Computed values

formula, space group, theory, result
MnIr2Al3, "P-3m1, trigonal", DFT-r2SCAN, unit-cell volume (Z = 1) 82.56 Å³; volume per atom 13.76 Å³
Ti2TaNbRu2Al10, "I4/mmm, tetragonal", PET-OMAD-S (machine-learned potential), cell volume 482.8 Å³; number of formula units Z 2
parkerite-type Rh3Bi2Se2, -, DFT-r2SCAN, conventional cell volume (Z = 4) 594.2 Å³; volume per atom 21.22 Å³
Nb2Ni3Se8, "Pbam, orthorhombic", DFT-r2SCAN, unit cell volume 561.3 Å³; number of formula units Z 2; volume per atom 21.59 Å³
YCoAl2, "Cmcm, orthorhombic", DFT-PBEsol, unit cell volume (16 atoms) 274.9 Å³
Y2Ni2O5, P42/m, PET-MAD-S 1.6 (machine-learned potential), unit cell volume (Z = 2) 205.4 Å³; volume per atom 11.41 Å³
Hf2TiOs, "P4/mmm, tetragonal", DFT-PBEsol, cell volume (Z = 1) 71.84 Å³
Ba3Ca3Mg2, C2/m, DFT-r2SCAN, conventional cell volume 723.0 Å³; number of formula units Z 2
CaCuMg30O32, P4/mmm, DFT-r2SCAN, unit-cell volume (64 atoms) 604.8 Å³
Mo6Co7, R-3m, EAM (force field), cell volume (hexagonal axes) 531.1 Å³; number of atoms in the cell 39
Bi2Te3-type In2Te3, R-3m, DFT (LDA), "volume of the unit cell (hexagonal axes, 15 atoms) 441.5 Å³"
CoNiAl2, "P21/m, monoclinic", PET-OMat-S (machine-learned potential), unit cell volume 99.16 Å³; number of atoms in the cell 8; volume per atom 12.40 Å³
SnC2Si5, "P-42m, tetragonal", DFT-r2SCAN, unit cell volume 123.8 Å³; number of atoms in the cell 8
Al4NAsSb2, "R3m, rhombohedral", DFT (LDA), "volume of the unit cell (hexagonal axes, 24 atoms) 525.8 Å³; volume per atom 21.91 Å³"
CdZnS2, "R3m, rhombohedral", Stillinger-Weber (force field), conventional cell volume (hexagonal axes) 265.9 Å³; number of formula units Z 3
Ge2Si3As, "R-3m, rhombohedral", r2SCAN+D4, "volume of the conventional unit cell (hexagonal axes, 36 atoms) 786.6 Å³"